Task: estimate the BEEF-vdW result for GdPd (Cmcm) (remark: in its own antiferromagnetic order).
Answer: magnetic moment per formula unit 0.00 μB

Q: What does r2SCAN+U give for MgZn7Ni8O16 (R-3m)?
A: The net magnetic moment per f.u. is 0.00 μ_B.

Task: estimate the r²SCAN result for U2Ir2In (P4/mbm) (remark: other calculations of this phase find no net moment).
Answer: net magnetic moment 3.49 μB per formula unit

Task: estimate the r²SCAN result for Cs4LaH2S2 (P-3m1).
Answer: magnetic moment per formula unit 0.00 μB

Q: What does r²SCAN give for W3VSe8 (P3m1) (remark: another spin order may be lower)?
A: The net magnetic moment is 0.96 μB per formula unit.

Q: What does r²SCAN give for Ca5LaPd6 (Cmmm)?
A: The total magnetic moment is 0.00 μB/formula unit.

Q: What does GGA-PBE give for VAu4Zn9 (C2/m) (remark: another spin order may be lower)?
A: The total spin moment per formula unit is 1.48 μB.

Task: estimate the r²SCAN result for Cu6OF11 (P1).
Answer: net magnetic moment 0.00 μB per formula unit